Simulation summary

Calculations on Li2PtI6 (R-3) with r2SCAN+rVV10 yield an E_f of -0.72 eV atom⁻¹.
Calculations on V(110) bonded to MoN-terminated MoN(11−20) (δ-MoN type) with r2SCAN+rVV10 (remark: this method failed its lab check) yield a work of interfacial separation per unit area of 5.16 J/m^2, a metal–substrate work of adhesion Wa (not exceeding 2σ_metal) of 5.16 J/m^2 and a contact angle of 40 degrees.